Simulation summary

r²SCAN+rVV10 gives amorphous Al$_{0.54}$La$_{0.46}$O$_{1.5}$ (remark: a learned potential made the glass) a vibrational entropy at 300 K of 2.37 k_B per atom and a zero-point energy of 71.9 meV/atom.
r2SCAN gives HfCrRh14 (P4/mmm) an energy above hull of 31 meV/atom, a cohesive energy of 5.58 eV/atom, a states at Fermi level of 1.06 per eV per atom, an unenhanced Sommerfeld coefficient of 40.2 mJ/(mol K²), a density of 12.34 g/cm³ and a formation energy with spin-orbit coupling of -0.203 eV/atom.
r2SCAN gives Zr$_{2}$Ti$_{4}$Zn$_{3}$N$_{3}$ (C2/c, No. 15) an energy above hull of 0.0 meV/atom, a cohesive energy of 5.28 eV/atom, a states at Fermi level of 0.45 per eV per atom, an unenhanced Sommerfeld coefficient of 12.8 mJ/(mol K²) and a density of 6.27 g/cm³.
r2SCAN predicts that ScNi$_{2}$Cu$_{3}$ (P6/mmm, No. 191) has an energy above hull of 49 meV/atom, a cohesive energy of 4.37 eV/atom, a states at Fermi level of 0.45 per eV per atom, an unenhanced Sommerfeld coefficient of 6.36 mJ/(mol K²) and a density of 7.46 g/cm³.
r2SCAN gives Zr$_{2}$TiRh$_{5}$ (Pbam, No. 55) an energy above hull of 0.0 meV/atom, a cohesive energy of 6.29 eV/atom, a states at Fermi level of 0.45 per eV per atom, an unenhanced Sommerfeld coefficient of 8.40 mJ/(mol K²) and a density of 9.87 g/cm³.
r2SCAN predicts that AgCu$_{2}$PSe$_{4}$ (I$\bar{4}$2m, No. 121) has an isochoric heat capacity (50 K) of 77.6 J/(mol K), an isochoric heat capacity (100 K) of 135.2 J/(mol K), an isochoric heat capacity (200 K) of 176.0 J/(mol K), an isochoric heat capacity (298 K) of 188.0 J/(mol K), an isochoric heat capacity (600 K) of 196.8 J/(mol K) and an isochoric heat capacity (1000 K) of 198.4 J/(mol K).
PBEsol+DMFT predicts that W$_{2}$Mo$_{5}$ (I4/mmm, No. 139) has an electronic heat capacity coefficient γ of 10.269 mJ/(mol K²).
r2SCAN predicts that Sr$_{3}$Ni$_{4}$Sb$_{4}$ (I$\bar{4}$3m, No. 217) has an energy above hull of 98 meV/atom, a cohesive energy of 3.70 eV/atom, a states at Fermi level of 0.58 per eV per atom, an unenhanced Sommerfeld coefficient of 15.1 mJ/(mol K²), a density of 6.55 g/cm³ and a formation energy with spin-orbit coupling of -0.589 eV/atom.